Computed values

r2SCAN+rVV10 predicts that Rb2LuInF6 in I4/m has a cell volume of 389.8 Å³ and a number of formula units Z of 2. SevenNet-0+D3(BJ) (machine-learned potential) gives cubic SrTiO3 in Pm-3m a unit cell volume of 60.11 Å³ and a number of atoms in the cell of 5. r2SCAN predicts that Ni₂BC in P2₁/m has a volume of the conventional unit cell of 64.33 Å³ and a number of formula units Z of 2. AM05 gives MgCu₂Sn₂ in C2/m a volume of the unit cell of 198.7 Å³ and a number of formula units Z of 2. r2SCAN+rVV10 gives Nb₄As₃ in Cmcm a unit cell volume of 972.7 Å³, a number of formula units Z of 8 and a volume per atom of 17.37 Å³. LDA gives gamma-MoC a volume of the unit cell (2 atoms) of 20.05 Å³. SevenNet-0 (machine-learned potential) gives Ca₂Ni₆SnC in R3̄m a conventional cell volume (hexagonal axes) of 470.2 Å³ and a number of formula units Z of 3. RPBE gives NiAgCu₄ in Cm a unit cell volume of 159.3 Å³ and a number of atoms in the cell of 12. r2SCAN predicts that LiLuMo2O8 in I-4 has a unit-cell volume of 283.0 Å³, a number of atoms in the cell of 24 and a volume per atom of 11.79 Å³. EAM (force field) predicts that Pd5Ag3 in Cmmm has a unit cell volume of 246.9 Å³, a number of formula units Z of 2 and a volume per atom of 15.43 Å³. r2SCAN+D4 predicts that Li₅I₂Br₃ in Cmc2₁ has a volume of the unit cell of 1106 Å³ and a number of formula units Z of 4. HSE06 predicts that Ca₄BiI₅ in C2/m has a cell volume V (20 atoms) of 804.8 Å³.